{"formula": "Nb3MoN4", "sg": "P-6m2", "xc": "r²SCAN", "unit cell volume (Z = 1) [Å³]": 84.08}
{"formula": "SbAl3N2P2", "sg": "P3m1", "xc": "OFR2", "volume of the unit cell (Z = 1) [Å³]": 124.5, "volume per atom [Å³]": 15.56}
{"formula": "InAlO3", "sg": "Cm", "xc": "MACE-MPA-0+D3(BJ) (machine-learned potential)", "volume of the unit cell (20 atoms) [Å³]": 230.1, "volume per atom [Å³]": 11.50}
{"formula": "K3Pd4Bi4", "sg": "Pm", "xc": "r²SCAN+rVV10", "unit-cell volume [Å³]": 321.9, "number of formula units Z": 1}